DFT results

r2SCAN with HSE06 band edges run on largely disordered Zr3Rh on top of a-Al2O3, with 2 O/nm² at the interface (remark: a learned potential made the glass; doubtful) finished: barrier height Φ_Bp = 4.967 eV